| Crystal | Symmetry | Method | Result |
|---|---|---|---|
| tetragonal NbFeBa₂O₆ | No. 123 | CHGNet 0.3.0 (machine-learned potential) | cell volume 140.2 Å³; number of atoms in the cell 10 |
| tetragonal VPdF₅ | No. 136 | r2SCAN+U | cell volume 373.5 Å³; number of formula units Z 4 |
| corundum-type Ga₂O₃ | - | PBEsol | cell volume (hexagonal axes, 30 atoms) 292.1 Å³ |
| HfGa2Al3 | P-4m2 | r2SCAN | cell volume 106.7 Å³; number of formula units Z 1 |
| rhombohedral InPb₃Se₃Cl | No. 160 | r2SCAN+rVV10 | cell volume (hexagonal axes, 24 atoms) 713.0 Å³ |
| tetragonal SnGe₃ | No. 122 | MACE-MPA-0 (machine-learned potential) | cell volume 345.2 Å³; number of formula units Z 4; volume per atom 21.57 Å³ |
| tetragonal Hf₃BaO₆ | No. 123 | PBEsol | cell volume 135.2 Å³; number of formula units Z 1; volume per atom 13.52 Å³ |
| orthorhombic ordered HgS₀.₇₅Te₀.₂₅ | No. 31 | Stillinger-Weber (force field) | cell volume 432.4 Å³; number of atoms in the cell 16; volume per atom 27.02 Å³ |
| tetragonal TiSrO₃ | No. 140 | AM05 | cell volume 237.0 Å³; number of atoms in the cell 20 |
| monoclinic ScSe₂ | No. 12 | r2SCAN | cell volume 293.6 Å³; number of formula units Z 4; volume per atom 24.47 Å³ |
| hexagonal ZnCaGe | No. 194 | PBE | cell volume (6 atoms) 132.5 Å³ |
| 6H-SiC | No. 186 | PBE | cell volume (Z = 6) 126.6 Å³ |
| CaAgI3 | R-3 | r2SCAN | cell volume (hexagonal axes, 30 atoms) 1098 Å³ |
| Ga2Se2Te | R-3m | rVV10 | cell volume (hexagonal axes, 15 atoms) 372.4 Å³ |
| rhombohedral Ir₃Ho₄ | No. 166 | r2SCAN+D4 | cell volume (hexagonal axes, Z = 3) 453.4 Å³ |
| L21 AlMnCu₂ | - | r2SCAN0 | cell volume 215.8 Å³; number of atoms in the cell 16; volume per atom 13.49 Å³ |
| VSi | P213 | TPSS | cell volume (Z = 4) 104.1 Å³ |
| rock-salt ScN | Fm-3m | PET-OMAD-S (machine-learned potential) | cell volume 89.09 Å³; number of formula units Z 4; volume per atom 11.14 Å³ |
| rhombohedral InB₄As₅ | No. 160 | r2SCAN | cell volume (hexagonal axes, Z = 3) 501.7 Å³; volume per atom 16.72 Å³ |
| IrCoNi2Si4 | Pm | PW91 | cell volume (8 atoms) 103.3 Å³ |
| cubic Ru₇Hf₄Ge₆ | No. 229 | r2SCAN | cell volume 532.4 Å³; number of formula units Z 2 |
| cubic GaTi₃ | No. 221 | r2SCAN | cell volume (4 atoms) 64.32 Å³; volume per atom 16.08 Å³ |
| V2Zn2Ga | Cmcm | r2SCAN | cell volume (20 atoms) 283.0 Å³ |
| rock-salt BaS | - | PBEsol+D3 | cell volume 251.5 Å³; number of formula units Z 4 |